- tetragonal Bi2PuO4Te (space group #123): r²SCAN magnetic moment per formula unit 4.13 μB
- monoclinic Ag2HgSiSe4 (space group #7): r²SCAN+rVV10 total spin moment 0.00 μB/formula unit
- orthorhombic lanthanum ruthenium hydride LaRuH4 (space group #63): r²SCAN+rVV10 net magnetic moment 0.00 μB/formula unit
- tetragonal manganese iron sulfide MnFe2S4 (space group #82): r²SCAN magnetic moment 5.00 μB/formula unit
- Sc3HfN4 (space group Cmmm): r²SCAN+rVV10 total spin moment 0.00 μB/formula unit
- hexagonal intermetallic KAg2Au3 (space group #191): r²SCAN total spin moment 0.00 μB/formula unit
- rhombohedral aluminum hafnium nitride Al2Hf5N3 (space group #166): r²SCAN+rVV10 total spin moment 0.00 μB/formula unit
- cubic Si3As4Te12 (space group #220): r²SCAN+rVV10 net moment per formula unit 0.00 μB
- Li2ZrTe3 (space group C2/m): r²SCAN magnetic moment per formula unit 0.00 μB
- trigonal PdIrSbO6 (space group #163): r²SCAN net magnetic moment 0.00 μB/formula unit
- tetragonal dysprosium molybdenum oxide Dy2Mo3O12 (space group #113): r²SCAN (remark: 4f moments left out) magnetic moment per formula unit 0.00 μB
- cubic francium sodium europium chloride Fr2NaEuCl6 (space group #225): r²SCAN+rVV10 total spin moment per formula unit 6.0 μB